DFT results

Task: estimate the r2SCAN+rVV10 result for LuVBi2 [P3m1].
Answer: ΔHf -0.4 eV atom⁻¹

Task: estimate the r²SCAN result for Ti₄ON₃ [Pm-3m].
Answer: ΔHf -2.1 eV atom⁻¹

Task: estimate the HSE06 result for CaK₂Cl₄ [C2/m].
Answer: ΔHf -2.3 eV atom⁻¹

Task: estimate the MACE-MPA-0 (machine-learned potential) result for AlGaNa₂O₄ [I-4].
Answer: ΔHf -2.4 eV atom⁻¹

Task: estimate the TPSS result for AgCdPS4 [I-4] (remark: doubtful: it includes the strain energy of another functional's geometry).
Answer: ΔHf -0.3 eV atom⁻¹

Task: estimate the r2SCAN+U+rVV10 result for Ni₂HgBr₆ [P-31m].
Answer: ΔHf -0.6 eV atom⁻¹

Task: estimate the AM05 result for PtCuZn3 [C2/c] (remark: doubtful: it includes the strain energy of another functional's geometry).
Answer: ΔHf -0.3 eV atom⁻¹

Q: What does WC give for BiLiRb₂Cl₆ [Fm-3m] (remark: doubtful: it includes the strain energy of another functional's geometry)?
A: The ΔHf is -1.6 eV atom⁻¹.

Task: estimate the TM result for Sn₃SSe₃Te₂ [P3m1] (remark: doubtful: it includes the strain energy of another functional's geometry).
Answer: ΔHf -0.3 eV atom⁻¹

Q: What does r²SCAN give for VFe4AlPb2 [R-3m]?
A: The ΔHf is 0.6 eV atom⁻¹.

Q: What does r2SCAN+rVV10 give for Pd₇Se₄ [P2₁2₁2]?
A: The ΔHf is -0.3 eV atom⁻¹.

Q: What does PBEsol give for SrN (strontium mononitride) [C2/m]?
A: The ΔHf is -0.6 eV atom⁻¹.

Q: What does r2SCAN+D3(BJ) give for ZnAsI [Cmcm]?
A: The ΔHf is -0.5 eV atom⁻¹.

Q: What does r2SCAN+rVV10 give for MgSe₂O₅ (magnesium diselenite) [Pbcn]?
A: The ΔHf is -1.5 eV atom⁻¹.

Task: estimate the r2SCAN0 result for AcSc7In8F48 [R-3].
Answer: ΔHf -3.6 eV atom⁻¹

Q: What does LDA give for InKP₂S₆ [Imm2]?
A: The ΔHf is -0.5 eV atom⁻¹.

Q: What does r2SCAN+rVV10 give for CdDyCsSe₃ [Cmcm]?
A: The ΔHf is -1.6 eV atom⁻¹.

Q: What does r²SCAN give for Ga₄InAu₃Ba₂ [P-4m2]?
A: The ΔHf is -0.6 eV atom⁻¹.

Task: estimate the r²SCAN result for ZrTiN2 [R-3m].
Answer: ΔHf -1.9 eV atom⁻¹

Q: What does RPA give for B2 nitinol (r²SCAN-relaxed geometry) (remark: from hcp Ti)?
A: The ΔHf is -0.3 eV atom⁻¹.
In experiments on it, the formation enthalpy is -15.9 kcal/mol (CsCl type, 298 K).

Task: estimate the revPBE+D3 result for monoclinic potassium lutetium tungstate.
Answer: ΔHf -2.5 eV atom⁻¹

Task: estimate the r2SCAN+rVV10 result for ScAsF₈ [P4₂/m].
Answer: ΔHf -3.0 eV atom⁻¹

Task: estimate the vdW-DF2 result for Ru₄Sr₂SiGe₃ [Amm2].
Answer: ΔHf -0.5 eV atom⁻¹

Q: What does MACE-MPA-0 (machine-learned potential) give for TaScP₂ [R-3m]?
A: The ΔHf is -1.1 eV atom⁻¹.

Q: What does PBE0 give for CaTe2O5 [P21/c]?
A: The ΔHf is -1.6 eV atom⁻¹.

Task: estimate the r2SCAN+rVV10 result for MnV₃Ta₂ [R-3m].
Answer: ΔHf -0.2 eV atom⁻¹

Task: estimate the HSE06+D3 result for PbBi7O8Cl8 [P4mm].
Answer: ΔHf -1.3 eV atom⁻¹

Q: What does optB88-vdW give for IrTi₆Sb [Pm-3]?
A: The ΔHf is -0.5 eV atom⁻¹.

Q: What does PBEsol give for Nd2MnIr2 [C2/m]?
A: The ΔHf is -0.5 eV atom⁻¹.

Task: estimate the r²SCAN result for HP-bismuth oxide.
Answer: ΔHf -1.2 eV atom⁻¹
Measurements on Bi2O3 (monoclinic, P21/c) find a formation enthalpy of -574 kJ/mol (298 K).

Task: estimate the r²SCAN result for Pt₄La₂CaGe₃ [P-4m2].
Answer: ΔHf -1.0 eV atom⁻¹

Q: What does HSE06+D3 give for BeZn₃O₄ [I-42m]?
A: The ΔHf is -1.8 eV atom⁻¹.